Q: What does GGA-PBE give for GeSn5N8 in Pm?
A: The volume of the unit cell is 227.3 Å³ and the number of formula units Z is 1.